| Crystal | Symmetry | Functional | Net moment per formula unit [μB] |
|---|---|---|---|
| Cr<sub>3</sub>O<sub>8</sub> | No. 2 | HSE06 | 0.00 |